First-principles data

- tetradymite-type Bi2Te2Se (space group R-3m): r²SCAN+D4 exfoliation energy 15.2 meV/Å², exfoliation energy without the dispersion term 4.79 meV/Å²